First-principles data

compound	symmetry	system	theory	remark	result	lab value
MoTiSi4	F222, #22	-	r2SCAN meta-GGA	-	bulk elastic modulus 176 GPa	-
EuWO4	I41/a	-	HSE06+D3	D3 may have made this false; of the electrons alone, at long wavelengths	refractive index n 1.98; birefringence 0.0197	-
Ti3Nd2O8Cl2	Pbcn, #60	-	r2SCAN meta-GGA	-	average Bader charge of Nd 2.25 e; average Bader charge of Ti 2.31 e; average Bader charge of O -1.24 e; average Bader charge of Cl -0.75 e	-
SrAgSn4	P21/m	-	r2SCAN meta-GGA	-	real permittivity ε′ at 633 nm -19; ε″(633 nm) 21	-
VU2Rb2S6	C2/m, #12	-	r2SCAN+rVV10	-	Fermi-level density of states g(EF) in the presence of SOC 0.20 per eV per atom	-
Nb3ZrN4	I4/mmm, #139	-	HSEsol	-	calculated bandgap energy 0.00 eV	-
NbPdI6	C2/m, #12	-	r2SCAN+rVV10	-	abs(m_spin) on Nb (SOC) 0.79 μ_B	-
In2Se5	C2/m, #12	-	r2SCAN+rVV10	-	calculated bandgap energy 1.06 eV	-
PdIr7Co24Sc16	C2/m, #12	(10-1) facet	r2SCAN meta-GGA	-	surface formation energy 2.06 J/m²	-
NASICON-type silver titanium phosphate	-	mobile holes (h⁺)	r2SCAN + SOC	-	thermoelectric power at 600 K and a carrier density of 1e+18 cm⁻³ 776 uV/K; thermoelectric power at 600 K and a carrier density of 1e+19 cm⁻³ 577 uV/K; thermoelectric power at 600 K and a carrier density of 1e+20 cm⁻³ 380 uV/K; thermoelectric power at 600 K and a carrier density of 1e+21 cm⁻³ 188 uV/K	-
AgPSe	Pnma, #62	-	r2SCAN meta-GGA	-	elastic tensor component C44 13.0 GPa; elastic tensor component C55 19.8 GPa; elastic tensor component C66 3.4 GPa	-
RuMoTaTi	F-43m, #216	-	r2SCAN meta-GGA	-	reflectance at 450 nm 56 %; reflectance at 550 nm 59 %; reflectance at 633 nm 62 %; reflectance at 650 nm 60 %	-
ordered Hg0.5Cd0.5S	Pna21, #33	-	r2SCAN+rVV10	-	mean on-site force constant Φii of Hg 70 N/m; mean on-site force constant Φii of Cd 96 N/m; mean on-site force constant Φii of S 121 N/m	-
CoPd2Ni	I4/mmm, #139	-	PET-OMat-S (machine-learned potential)	-	V/N 13.2 Å^3/atom	-
CuNiBaSi	P-3m1, #164	-	r2SCAN meta-GGA	-	average Bader charge of Ba 1.16 e; average Bader charge of Ni -0.49 e; average Bader charge of Cu -0.32 e; average Bader charge of Si -0.35 e	-
Li2NaInCl6	R3	-	r2SCAN meta-GGA	-	V/N 22.1 Å^3/atom	-
NpU3Tl2O12	R-3m, #166	-	r2SCAN+U	-	U–O nearest-neighbor distance 2.01 Å; Np–O nearest-neighbor distance 2.24 Å; Tl–O nearest-neighbor distance 2.97 Å	-
LiNbCl6 (lithium hexachloroniobate)	R-3, #148	-	GGA-PBEsol	without LO-TO splitting	highest Γ-point phonon frequency 369 cm^-1	-
ZnPbRb2O4	I-4, #82	-	r2SCAN meta-GGA	-	mean atoms-in-molecules (AIM) basin volume for Rb 24.6 Å^3; mean atoms-in-molecules (AIM) basin volume for Pb 18.6 Å^3; mean atoms-in-molecules (AIM) basin volume for Zn 11.6 Å^3; mean atoms-in-molecules (AIM) basin volume for O 16.9 Å^3	-
defect chalcopyrite manganese gallium selenide	-	-	HSE06, on the structure from r2SCAN, of the electrons alone, at long wavelengths	-	birefringence 0.033; refractive index n 2.474	-
Mo2Br8Cl	C2/m	-	r2SCAN+U+rVV10	-	electron band mass 13.00 mₑ	-
TiVWN3	P-6	-	MACE-MPA-0 (machine-learned potential)	-	lowest ω_opt(Γ) (< 0 if imaginary) 178.1 cm^-1	-
glassy O-Zr-Al (18.2 at.% Zr and 18.2 at.% Al, balance O)	-	Nb_Zr, arithmetic mean over sites	HSE06 hybrid DFT	this method failed its lab check; a learned potential made the glass	(0/+) CTL above the VBM 3.68 eV; donor ionization energy (0/+) 1.59 eV; acceptor ionization energy (−/0) 4.48 eV; (−/0) CTL below the CBM 0.79 eV	-
InGa3Al2As2Sb4	P1	+2% uniaxial strain along [010], other dimensions held	r2SCAN meta-GGA	-	energy difference ΔE with respect to the unstrained lattice 3.616 meV atom⁻¹; longitudinal stress in uniaxial tension (+) or compression (−) 2.107 GPa	-
Sc2TiO5	Pnma	-	r2SCAN meta-GGA	-	electron–LO-phonon coupling constant αe 4.85; electron polaron binding energy 398 meV; average LO phonon energy 79 meV	-
FeTaO4 (iron(III) tantalate)	Pbcn, #60	for T = 600 K	r2SCAN+U	-	cubic force at classical thermal amplitudes (% of harmonic) 20; percentage contribution of four-phonon processes to the scattering of heat-carrying phonons 9; percent of lattice heat conduction due to interband phonon tunneling 24	-
CrZnF5	P21/c, #14	-	r2SCAN+U	-	average spin moment ms per Cr site including the moments it induces 3 μ_B	-
AlTcGe	P4/mmm, #123	-	r2SCAN meta-GGA	-	bulk elastic modulus 189 GPa	-
TlCaCsF4	I4mm, #107	-	DD-r2SCANH+SOC	-	calculated minimum direct band gap 7.395 eV	-
RhCo2RbCl8	R-3, #148	-	r2SCAN+U+rVV10	-	hole effective density of states (Nv) at 300 K 9e+20 cm⁻³; E(VB) − E(VB−1) in the spin channel of the valence-band maximum 0.01 eV; absolute energy difference between the majority- and minority-spin VBMs 0.00 eV	-
ordered Ga0.2Al0.8Sb	R3m, #160	-	GGA-PBEsol	-	calculated minimum direct band gap 0.629 eV	Ga0.2Al0.8Sb (alloy, F-43m): band gap = 1.49 eV (300 K, cast ingot, p-type 8.6e17 to 2.8e18 cm-3, optical)
MoVZr2	R-3m, #166	-	DFT-LDA	doubtful: it includes the strain energy of another functional's geometry	formation energy 0.11 eV atom⁻¹	-